First-principles data

rhombohedral NbTiN₂ (niobium titanium nitride) (R3m)
functional: PET-OMAD-S (machine-learned potential)
cell volume (hexagonal axes): 149.0 Å³
number of atoms in the cell: 12